Computed values

α-PbO2-type SnO2 (#60) was studied in CHGNet 0.3.0 (machine-learned potential), where its unit-cell volume (Z = 4) equals 148.6 Å³ and its volume per atom equals 12.39 Å³. monoclinic Zr2PdGe2 (#12) was studied in DFT-r2SCAN, where its unit cell volume equals 359.4 Å³, its number of atoms in the cell equals 20 and its volume per atom equals 17.97 Å³. Within DFT-PBEsol, orthorhombic FeCoSi (#62) is found to have a cell volume V of 125.7 Å³, a number of formula units Z of 4 and a volume per atom of 10.47 Å³. Within PET-OMAD-S (machine-learned potential), hexagonal ZrHfNb2N4 (#187) is found to have a unit cell volume of 87.71 Å³ and a number of formula units Z of 1. monoclinic Bi4O3(BO3)2 (#14) was studied in revPBE, where its unit cell volume (Z = 4) equals 886.8 Å³. monoclinic Li2H6S3O (#8) was studied in r2SCAN+D3(BJ), where its volume of the conventional unit cell (Z = 2) equals 316.3 Å³. NaLaTi2O6 (P4/mmm) was studied in PET-OMat-S+D3(BJ) (machine-learned potential), where its unit-cell volume equals 117.1 Å³, its number of atoms in the cell equals 10 and its volume per atom equals 11.71 Å³. Within PET-OMAD-S (machine-learned potential), tetragonal CdMgSeTe (#123) is found to have a volume of the unit cell of 96.37 Å³ and a number of formula units Z of 1. tetragonal RbSrCl3 (#127) was studied in PBEsol+D3(BJ), where its volume of the unit cell (10 atoms) equals 315.2 Å³ and its volume per atom equals 31.52 Å³. orthorhombic AlGaNP (#31) was studied in DFT-PBEsol, where its volume of the conventional unit cell (Z = 2) equals 121.2 Å³ and its volume per atom equals 15.15 Å³. trigonal BaCd2O3 (#164) was studied in DFT-r2SCAN, where its volume of the unit cell equals 92.33 Å³ and its number of atoms in the cell equals 6. rhombohedral LuCrO3 (#161) was studied in r2SCAN+U, where its unit cell volume (hexagonal axes, 30 atoms) equals 332.7 Å³ and its volume per atom equals 11.09 Å³.